Calculated properties

r2SCAN+rVV10 gives Sr$_{6}$SbS$_{4}$ [Cmcm, orthorhombic] an E_above_hull of 46 meV per atom, an E$_{coh}$ per atom of 4.49 eV per atom, a crystal density of 3.86 g cm⁻³ and a formation energy with SOC of -2.061 eV per atom.